## half-Heusler TiPdSn
HSE06 with spin–orbit coupling results
intrinsic carrier concentration n_i at T = 600 K: 2.7e+17 per cm³
intrinsic carrier concentration n_i at T = 900 K: 5e+18 per cm³

## amorphous Si-N-B (30 at.% N and 29 at.% B, balance Si, density 2.800 g/cm³)
r²SCAN+rVV10 results
remark: a learned potential made the glass; this method failed its lab check; its conductivities tend to be low
k_AF (T = 300 K): 1.01 W m⁻¹ K⁻¹
thermal diffusivity α at room temperature: 0.462 mm²/s